r²SCAN+rVV10 run on Pm-3m YAg(100) on Fm-3m TaN(100) finished: work of separation W_sep = 2.88 J/m^2, shortest interatomic distance across the interface = 2.35 Å, contact potential difference = 0.41 eV